Computed values

compound; symmetry; case; functional; remark; result; measured
CaAg₃In₂; P6₃/mmc; -; r²SCAN; -; "absolute value of the nuclear quadrupole coupling constant of indium 172 MHz; max. NQR freq. (In) 28.7 MHz"; -
rhombohedral arsenic; -; uniaxially strained by +2% along [11̄00], zero transverse strain; r2SCAN+D3(BJ); -; "mean nearest-neighbour (NN) spacing 2.519 Å; shortest As–X distance (X in the first shell) 2.519 Å; longest As–neighbour distance in the first coordination sphere 2.542 Å"; -
α-cadmium sulphate; -; -; PBEsol; -; enthalpy of formation -1.44 eV atom⁻¹; formation enthalpy = -926.17 kJ/mol, or -1.5999 eV/atom (298 K)
LaPd₅; P6/mmm; -; r²SCAN; -; "La-projected ⟨ωph⟩ 77 cm⁻¹; Pd-projected ⟨ωph⟩ 132 cm⁻¹"; -
Fe₃PaO₈; Cm; -; r2SCAN+U; the magnetic order is undecided; net spin moment 0.25 μB per atom; -
Ca₂LaIr₂; Immm; -; r²SCAN; -; "lanthanum 5d occupation number per atom 2.6; normalized first moment of the occupied La 5d projected density of states about EF -2.25 eV; lanthanum 4f occupation number per atom 0.3; normalized first moment of the occupied La 4f projected density of states about EF -1.48 eV; iridium 5d occupation number per atom 8.3; normalized first moment of the occupied Ir 5d projected density of states about EF -2.26 eV"; -
rubidium aluminum molybdate; P3̄m1; -; r²SCAN; -; volume per atom 16.7 Å3/atom; -
ordered Hf₃In₀.₅Al₀.₅; P4/mmm; -; r²SCAN; -; enthalpy of formation -0.21 eV atom⁻¹; -